Calculated properties

## monoclinic Pr2CaLi2B3ON3Te4 in C2, No. 5
r2SCAN+rVV10 results
unit-cell volume (Z = 4): 1336 Å³

## monoclinic Ga3SbSeTe5 in Cm, No. 8
PBE results
unit-cell volume: 625.9 Å³
number of formula units Z: 2
volume per atom: 31.30 Å³

## LuS2 in C2/m
r2SCAN results
unit-cell volume (12 atoms): 259.3 Å³

## rhombohedral Sn2TeS3 in R-3m, No. 166
PBEsol+D3(BJ) results
unit-cell volume (hexagonal axes): 870.5 Å³
number of formula units Z: 6

## AlB4N5 in R3m
PBEsol results
unit-cell volume (hexagonal axes): 202.4 Å³
number of atoms in the cell: 30

## cubic caesium silver indium chloride
PET-MAD-S 1.6+D3(BJ) (machine-learned potential) results
unit-cell volume (Z = 4): 1142 Å³

## CdZn3S2Se2 in Pmm2
HSE12s results
unit-cell volume: 182.6 Å³
number of formula units Z: 1
volume per atom: 22.83 Å³

## rhombohedral Ra2NBr in R-3m, No. 166
r2SCAN+rVV10 results
unit-cell volume (hexagonal axes, Z = 3): 378.1 Å³

## Sc4Ni3PtCu4Sn4 in P-43m
PBEsol results
unit-cell volume (Z = 1): 249.8 Å³
volume per atom: 15.61 Å³

## rhombohedral AuGdSTe in R-3m, No. 166
r2SCAN+D3(BJ) results
unit-cell volume (hexagonal axes): 640.9 Å³
number of atoms in the cell: 24
volume per atom: 26.70 Å³

## tetragonal NiCoCu in I4mm, No. 107
PBEsol results
unit-cell volume (6 atoms): 64.24 Å³
volume per atom: 10.71 Å³

## monoclinic Ca3BaGe4O12 in Pm, No. 6
rigid-ion Morse (force field) results
remark: doubtful
unit-cell volume: 218.1 Å³
number of formula units Z: 1